Calculated properties

Sr<sub>2</sub>PdZn (#160) | r²SCAN+SOC | volume of the unit cell (hexagonal axes): 400.5 Å³ | number of formula units Z: 3
MgBeSe2 (P4/nmm) | r²SCAN+rVV10 | volume of the unit cell: 177.7 Å³ | number of formula units Z: 2 | volume per atom: 22.21 Å³